BaFe2O4 [Cmc21] was studied in r2SCAN+U, where its average Bader charge of Ba equals 1.63 e, its average Bader charge of Fe equals 1.76 e and its average Bader charge of O equals -1.29 e.
Within r2SCAN with HSE06 band edges, Mn(Dy) in RbDyO2 [R-3m] (in the growth environment that most promotes this defect) is found to have an E_form at the VBM (q = -1) of 4.21 eV.
Within GGA-PBEsol, Cd2Fe3Si [R-3m] (+1.6% biaxial strain in the (0001) plane) is found to have a lowest optical phonon frequency at Γ (imaginary shown as negative) of 121.3 cm⁻¹.
Within r²SCAN, WN2 [P6422] is found to have a cohesion energy calculated with SO coupling of 6.00 eV atom⁻¹.
Within r2SCAN with HSE06 band edges, V(Mg) in Ba4MgSi2N6 [Fddd] (in the growth environment that most promotes this defect) is found to have a defect formation energy at mid-gap of 3.13 eV.
La3Rh4Ge4 [Immm] was studied in GGA-PBEsol, where its atomic volume equals 19.9 Å³/atom.
Within r²SCAN, MgMoO4 [P2/c] is found to have a Mo 4d PDOS per atom integrated over occupied states of 3.3, an occupied Mo 4d band centre relative to the VBM of -4.09 eV, an O 2p PDOS per atom integrated over occupied states of 4.9 and an occupied O 2p band centre relative to the VBM of -2.23 eV.
Within the study of a defect (r2SCAN+rVV10, against HSE06's band edges), interstitial H in BC2N [R3m] is found to have a formation energy of the defect with the Fermi level at mid-gap, under growth conditions that favour it of 5.09 eV.
TiRh2Sn2 [Pmmn] was studied in r²SCAN, where its Fermi-level density of states g(EF) in the presence of SOC equals 0.40 per eV per atom.
Within r2SCAN+rVV10, a-Al0.56Hf0.33Si0.11O0.688N0.688 (remark: a learned potential made the glass; this method failed its lab check; its conductivities tend to be low) is found to have a κAF at 300 K of 0.855 W/(m·K) and a thermal diffusivity α at 300 K of 0.370 mm²/s.
InZrF5 [P21/c] was studied in r²SCAN, where its magnitude of e²qQ/h at the Zr site equals 26.9 MHz and its highest Zr NQR frequency equals 7.77 MHz.
Within r²SCAN, Ti3RhNi2 [P4/mmm] is found to have an atomic volume of 13.8 Å³/atom.